First-principles data

compound & space group & method & result \\
\hline
GaScO3 & R-3, No. 148 & DFT-PBEsol & unit cell volume (hexagonal axes, Z = 6) 317.9 Å³ \\
disodium peroxide (NaO) & P-62m, No. 189 & rSCAN & unit cell volume 143.5 Å³; number of atoms in the cell 12 \\
D022 VAl3 & I4/mmm & DFT-PBE & volume of the unit cell 118.4 Å³; number of formula units Z 2 \\
Ge3SSe2 & C2/m, No. 12 & PET-OMat-S (machine-learned potential) & cell volume V (24 atoms) 526.0 Å³ \\
CdPbSeTe & R3m, No. 160 & MACE-MPA-0 (machine-learned potential) & unit cell volume (hexagonal axes, Z = 3) 352.7 Å³; volume per atom 29.39 Å³ \\
KCsAs & R-3m, No. 166 & r²SCAN+rVV10 & unit cell volume (hexagonal axes) 670.1 Å³; number of formula units Z 6; volume per atom 37.23 Å³ \\
CdZnS2 & P-4m2 & PET-OMAD-S (machine-learned potential) & cell volume V (4 atoms) 87.35 Å³ \\
PdPtGeSi & Pmc21, No. 26 & DFT-PBE & unit cell volume 128.2 Å³; number of formula units Z 2; volume per atom 16.03 Å³ \\
Zn5S3Te2 & C2, No. 5 & DFT-r2SCAN & volume of the conventional unit cell 456.5 Å³; number of atoms in the cell 20 \\
Bi4Mg4RbK3 & I4mm, No. 107 & PET-MAD-S 1.6 (machine-learned potential) & cell volume 817.6 Å³; number of atoms in the cell 24; volume per atom 34.07 Å³ \\
Ag4ZnSn & P4/mmm & DFT-r2SCAN & cell volume V (6 atoms) 108.6 Å³ \\
Sn4CrTi & F222, No. 22 & DFT-r2SCAN & conventional cell volume 1045 Å³; number of atoms in the cell 48; volume per atom 21.78 Å³ \\